Simulation summary

[r2SCAN+rVV10 shifted to the HSE06 gap] C18H18ClNO (#2): threshold energy for direct absorption of 1 per micrometer = 3.89 eV, calculated absorption onset energy minus bandgap = 0.05 eV, threshold energy for direct absorption of 10 per micrometer = 3.95 eV, α at 589 nm (direct transitions only) = 0.00 per μm, ideal PCE at 0.5 μm absorber thickness (direct transitions only) = 0.1 %
[DFT (r2SCAN)] Ba2CuScO4 (P4/mmm): vibrational free energy at 50 K = 48 meV per atom, vibrational free energy at 100 K = 45 meV per atom, vibrational free energy at 200 K = 30 meV per atom, vibrational free energy at 298 K = 6 meV per atom, vibrational free energy at 600 K = -107 meV per atom, vibrational free energy at 1000 K = -314 meV per atom
[DFT (r2SCAN)] In3TaO7 (#2): stiffness matrix element C44 = 55.8 GPa, stiffness matrix element C55 = 77.4 GPa, stiffness matrix element C66 = 66.7 GPa, stiffness matrix element C14 = 6.5 GPa, stiffness matrix element C15 = 15.5 GPa, stiffness matrix element C16 = 20.2 GPa
[DFT (r2SCAN)] (102) CaRhBi2 surface (#129): work function Φ = 3.98 eV
[r2SCAN+U] Hg2NiTeO6 (R-3): hull distance = 39 meV per atom, mass density = 9.54 g/cm³, formation energy per atom including spin-orbit coupling = -0.900 eV per atom
[DFT (r2SCAN)] La2Pt9Al16 (Immm): avg. Bader charge (La) = 1.56 e, avg. Bader charge (Pt) = -3.69 e, avg. Bader charge (Al) = 1.88 e
[DFT (r2SCAN)] La3MnAlS7 (#173): formation enthalpy = -2.08 eV per atom
[PET-OMat-S (machine-learned potential)] VPt (#123): frequency of the lowest Γ-point optical mode (negative values denote imaginary frequencies) = 166.4 cm⁻¹
[DFT (r2SCAN)] MnPd4Au7 (#2): calculated E_gap with SO coupling = 0.00 eV
[DFT (r2SCAN)] IrCu2 (#12): bulk modulus K = 213 GPa
[DFT (r2SCAN)] Sc4Mg2Zr (#65): Drude plasma energy ħΩ_p = 2.40 eV, rms Fermi velocity ⟨v_F²⟩^(1/2) = 2.42 ×10⁵ m/s, ρλ = 22.5 ×10⁻¹⁶ Ω m², lowest plasma frequency ωp = 1.33 eV, plasma frequency along the direction where it is highest = 2.99 eV, resistivity–mean free path product along the best axis = 15.0 ×10⁻¹⁶ Ω m²
[DFT (r2SCAN)] Sr4Tl3Pb (#139): net spin moment = 0.00 μB/atom
[r2SCAN+rVV10] Cmcm Pd3Te2(010) on F-43m CdTe(110) (remark: this method failed a lab check: work of separation): work of separation per unit area = 0.807 J m⁻²
[PET-OMat-S (machine-learned potential)] Hf2ZrRuN4 (#99): volume per atom = 11.5 Å3/atom
[r2SCAN+rVV10] BaZrAs2 (#160): formation enthalpy = -1.29 eV per atom
[DFT (r2SCAN)] CaCuN (P42/mmc): hull distance = 0.0 meV per atom, cohesive energy = 4.25 eV per atom, mass density = 4.30 g/cm³
[HSE06 + SOC] LiZnPO4·H2O (Pna21), holes (remark: The holes are so heavy that they may hop rather than move in bands, which the calculation assumes): thermopower at 900 K for a doping level of 1e+18 cm⁻³ = 842 μV K⁻¹, thermopower at 900 K for a doping level of 1e+19 cm⁻³ = 643 μV K⁻¹, thermopower at 900 K for a doping level of 1e+20 cm⁻³ = 445 μV K⁻¹, thermopower at 900 K for a doping level of 1e+21 cm⁻³ = 247 μV K⁻¹
[DFT (r2SCAN)] Ba2ZnAlF9 (Pnma): avg. Bader charge (Ba) = 1.76 e, avg. Bader charge (Zn) = 1.50 e, avg. Bader charge (Al) = 2.63 e, avg. Bader charge (F) = -0.85 e
[DFT (r2SCAN)] La2Pt4AuSi3 (#115): interband ε2 at 3 eV = 10, interband ε2 at 5 eV = 8.0
[HSE06+BSE] AlO (#44): lowest direct exciton binding energy = 1.003 eV, lowest optically allowed excitonic transition energy = 2.356 eV
[r2SCAN+U] AgNi2F6 (#136): pressure coefficient of the band gap dE_g/dP = 7.2 meV/GPa, calculated volumetric deformation potential of the energy gap = -0.82 eV, calculated rate of change of the minimum vertical gap with the natural logarithm of volume = -0.90 eV, logarithmic derivative of the magnetic moment with respect to volume = 0.09, incompressibility K = 114 GPa
[DFT (r2SCAN)] MgZn2S3 (#36): average phonon frequency of the Mg atoms = 261 cm⁻¹, average phonon frequency of the Zn atoms = 148 cm⁻¹, average phonon frequency of the S atoms = 262 cm⁻¹
[DFT (r2SCAN)] Hg5S2SeTe2 (#12), using the Sn5S2SeTe2 cell parameters: frequency of the lowest Γ-point optical mode (negative values denote imaginary frequencies) = -83.29 cm⁻¹
[DFT (r2SCAN)] Ca3TeO6 (#148): DOS effective mass md* of the conduction band = 0.61 m_0, conduction-band effective DOS at room temperature = 1.2e+19 per cm³, energy separation to the next conduction band = 0.81 eV, effective mass (holes) = 4.2 m_0, hole density-of-states effective mass = 9.2 m_0, effective density of states in the valence band at room temperature = 7e+20 per cm³
[PET-MAD-S 1.6+D3(BJ) (machine-learned potential)] 4H-SnS2, +1% (0001) biaxial strain: elastic strain energy = 2.329 meV per atom, mean in-plane stress σ∥ (positive = tensile) = 1.603 GPa
[DFT (r2SCAN)] Sr2Ca6RhAu (Fm-3m): avg. Bader charge (Sr) = 0.65 e, avg. Bader charge (Ca) = 1.00 e, avg. Bader charge (Rh) = -4.17 e, avg. Bader charge (Au) = -3.16 e
[DFT (r2SCAN)] LaAg4Ga2 (#65): stiffness matrix element C44 = 41.8 GPa, stiffness matrix element C55 = 23.3 GPa, stiffness matrix element C66 = 42.6 GPa
[hybrid DFT (HSE06)] zinc-blende ZnSe (F-43m), Cl on Se's site next to a vacancy of Zn: total magnetic moment in charge state -1 = 0 Bohr magnetons
[r2SCAN+U+rVV10] Rb3Ti2Cl9 (#36): average atomic basin volume of rubidium from Bader analysis = 27.6 Å³, average atomic basin volume of titanium from Bader analysis = 9.4 Å³, average atomic basin volume of chlorine from Bader analysis = 30.5 Å³
[r2SCAN+rVV10] AuSbS3 (#2): formation enthalpy = -0.15 eV per atom
[DFT (r2SCAN)] Ba2AgAu2 (P4/mbm): real part of the relative permittivity at 633 nm = -5.7, dielectric loss factor ε″ at 633 nm wavelength = 13
[r2SCAN+D3(BJ)] SiGeS2Se2 (#12), 2/2 SL: mass density = 3.329 g/cm³, mean distance to the closest neighbouring atom = 2.229 Å, a-axis lattice constant = 11.10 Å, length of lattice vector b = 5.832 Å, c-axis length = 19.97 Å, lattice parameter β (conventional cell) = 94.91 °